Task: estimate the PBE result for ordered Mg$_{0.25}$Zn$_{0.75}$ (space group P6$_3$/mmc) (remark: doubtful: it includes the strain energy of another functional's geometry).
Answer: ΔE$_{mix}$ vs. P63/mmc Zn and P63/mmc Mg -37.74 meV atom⁻¹